When the lanthanum palladium hydride LaPdH3 (space group P-6m2, no. 187) is calculated with DFT (r2SCAN), the unit-cell volume (5 atoms) is 70.05 Å³ and the volume per atom is 14.01 Å³.